Calculations on WFe₂O₆ in P4₂/mnm with r2SCAN+U yield a largest atomic moment of 3.99 μB, a magnetisation of 0.00 T and a lead of parallel spins over the best other order of -96 meV per magnetic atom.
Calculations on Al₅P₂As₂Sb in Imm2 with AM05 (remark: doubtful: it includes the strain energy of another functional's geometry) yield a formation energy of -0.36 eV/atom.
With DFT-r2SCAN, we obtain for Pd₃RhSi₄ in Pm a volume of 14.5 Å³/atom.
With LAK, we obtain for SnAuAs in C2 (remark: doubtful: the gap is so narrow that the bands may be inverted) a mean electron effective mass of 0.20 m_e.
Calculations on HfSiO₄ (hafnium orthosilicate) in I4₁/a (at the lattice parameters of TiSiO₄) with HISS yield a calculated band gap of 8.11 eV. Experiment gives unstrained HfSiO4 (amorphous) a band gap of 6.0 eV.
With vdW-DF3-opt2, we obtain for BiSb₂Te₄ in R3̄m a formation energy of -0.09 eV/atom.
Calculations on a (101)-oriented Ru₂SrGe₂ surface in I4/mmm (outermost layer Ge, subsurface Ru) with DFT-r2SCAN yield a surface energy of 1.63 J/m2.
With DFT-r2SCAN, we obtain for Zn₂Pt₅Hf in I4/mmm an absorption of a small sphere in water (400 to 700 nm) of 7.9 μm²/μm³ and an absorption of a small sphere in water (700 to 1350 nm) of 4.9 μm²/μm³.
With DFT-r2SCAN, we obtain for Ni₆YP₄ in P6̄m2 an elastic constant (C11) of 271 GPa, an elastic constant (C12) of 139 GPa, an elastic constant (C13) of 128 GPa, an elastic constant (C33) of 299 GPa and an elastic constant (C44) of 65.9 GPa.
With DFT-r2SCAN, we obtain for Cr₂MnSe₄ in Fd3̄m a gap slope with pressure of 8.7 meV/GPa, a calculated gap slope with log volume of -0.65 eV, a calculated least direct gap slope with log volume of -1.26 eV, a log moment slope with log volume of 0.30 and a hydrostatic bulk modulus of 75.1 GPa.
Calculations on γ2-Al₈Mn₅ (double counting: fixed, bands: r2scan, kelvin: 600) with r2SCAN+DMFT at 600 K with a fixed double counting, paramagnetic, with an assumed rate for phonons yield a resistivity at 600 K by DMFT of 273 μΩ cm and a paramagnet's Seebeck coefficient at 600 K by DMFT of 10 μV/K.
With DFT-r2SCAN, we obtain for Tl₃AgBa₂ in Cm a colour CIELAB (L*) of 79, a colour CIELAB (a*) of 1, a colour CIELAB (b*) of -1 and a colour CIELAB (C*) of 2.
Calculations on an Au₃W electrode on a-SiO₂ with r2SCAN with HSE06 band edges (remark: a learned potential made the glass; doubtful) yield a hole barrier of 4.45 eV.
With r2SCAN + SOC, we obtain for C₁₄H₁₁BrO₂S in P2₁ a r2SCAN gap with the coupling of 2.22 eV.
Calculations on Cr₂LaSi₂C in P4/mmm (uniaxially strained by -1% along [001]) with DFT-r2SCAN yield a density of states within about 0.2 eV of the Fermi level of 0.556 states/eV per atom, an energy relative to the unstrained cell of 1.179 meV/atom and a uniaxial stress, positive in tension of -2.693 GPa.
Calculations on Sc₂MnMgO₆ in R3̄ with r2SCAN+U yield a mean spins with what they induce (Mn) of 3 μB.
With DFT-HSE06, we obtain for the (100) surface of Rb2PdH4 in P42/mnm (ending in H over Rb2PdH2, from the bulk band edges) a surface ionization energy of 5.55 eV.
With DFT-HSE06, we obtain for Co₃Si in Pm3̄m a formation energy of -0.33 eV/atom.
With SevenNet-l3i5 (machine-learned potential), we obtain for Zn₂Pt₂IrNiTa₂ in C222 (remark: doubtful) an energy of mixing from TaIrPtZn and TaNiPtZn in the I-4m2 structure of 0.164 meV/atom.
With WC, we obtain for the (110) surface of MgRuIrGe in F-43m (4.3 Å film) (remark: doubtful: it includes the strain energy of another functional's geometry) a surface energy of 1.68 J/m2.
Calculations on Nb₃YO₉ in P2₁ with DFT-r2SCAN yield a bulk modulus of 140 GPa.
Calculations on YSc3Zr2 in Cmcm with DFT-r2SCAN yield a states at the Fermi level of 1.34 per eV per atom.
Calculations on a (123)-oriented Ga₂BeO₄ surface in I4̄ with DFT-r2SCAN (remark: may be polar) yield a surface energy of 1.20 J/m2.
Calculations on CrCaLi₃N₃ in R3̄ with DFT-r2SCAN yield a Curie Weiss temperature of 661 K.